formula; symmetry; system; method; adsorption energy of whole CH4 in r2SCAN [eV]
scandium boride ScB4; P4/mbm, No. 127; (221)-oriented surface; r2SCAN; -0.19